{"formula": "Cs4MoF7", "sg": "C2/m", "xc": "r²SCAN+U", "E_above_hull [meV per atom]": 41, "ρ [g/cm^3]": 4.12}
{"formula": "BaGe2S5", "sg": "Fd-3m", "xc": "r²SCAN+rVV10", "E_above_hull [meV per atom]": 0.0, "cohesive energy (E_coh) [eV atom⁻¹]": 4.22, "ρ [g/cm^3]": 3.53, "measured": "density = 3.48 g/cm³ (cubic)"}